Calculated properties

Task: estimate the r²SCAN result for the Hf-Ti-Ir-Pd compound HfTiIrPd in F-43m, no. 216.
Answer: σ_abs/V for a small spherical nanoparticle in water at λ = 400–700 nm 20 μm²/μm³ and σ_abs/V for a small spherical nanoparticle in water at λ = 700–1350 nm 5.5 μm²/μm³

Task: estimate the r²SCAN result for lithium germanide (Li7Ge2) in Cmmm, no. 65.
Answer: σ_abs/V for a small spherical nanoparticle in water at λ = 400–700 nm 15 μm²/μm³ and σ_abs/V for a small spherical nanoparticle in water at λ = 700–1350 nm 4.6 μm²/μm³

Task: estimate the r²SCAN result for the Ca-Pd-Bi compound Ca2Pd2Bi in Immm, no. 71.
Answer: σ_abs/V for a small spherical nanoparticle in water at λ = 400–700 nm 20 μm²/μm³ and σ_abs/V for a small spherical nanoparticle in water at λ = 700–1350 nm 6.5 μm²/μm³

Task: estimate the r²SCAN result for the Cr-Cu-Ga compound CrCuGa2 in P4/mmm, no. 123.
Answer: σ_abs/V for a small spherical nanoparticle in water at λ = 400–700 nm 11 μm²/μm³ and σ_abs/V for a small spherical nanoparticle in water at λ = 700–1350 nm 4.4 μm²/μm³

Task: estimate the r²SCAN result for FeRh2Zn in P4/mmm.
Answer: σ_abs/V for a small spherical nanoparticle in water at λ = 400–700 nm 11 μm²/μm³ and σ_abs/V for a small spherical nanoparticle in water at λ = 700–1350 nm 3.5 μm²/μm³

Q: What does r²SCAN give for the Ca-La-Ga compound Ca3LaGa2 in Pmc21, no. 26?
A: The σ_abs/V for a small spherical nanoparticle in water at λ = 400–700 nm is 25 μm²/μm³ and the σ_abs/V for a small spherical nanoparticle in water at λ = 700–1350 nm is 5.5 μm²/μm³.

Q: What does r²SCAN give for the Ba-Ni-Zn compound BaNi3Zn2 in P6/mmm, no. 191?
A: The σ_abs/V for a small spherical nanoparticle in water at λ = 400–700 nm is 20 μm²/μm³ and the σ_abs/V for a small spherical nanoparticle in water at λ = 700–1350 nm is 5.1 μm²/μm³.

Q: What does r²SCAN give for palladium platinum bismuth phosphide (PdPt7Bi2P2) in I4/mmm, no. 139?
A: The σ_abs/V for a small spherical nanoparticle in water at λ = 400–700 nm is 15 μm²/μm³ and the σ_abs/V for a small spherical nanoparticle in water at λ = 700–1350 nm is 3.5 μm²/μm³.